Calculated properties

| Compound | Symmetry | Case | Method | Change of net moment [μB] |
|---|---|---|---|---|
| La2Mo2O7 | Pnnm | neutral Mo vacancy, Mo-rich | r2SCAN+U | 2 |
| RuZrSb | F-43m | neutral v(Zr) center, Zr-rich chemical potentials | DFT-r2SCAN | 0.0 |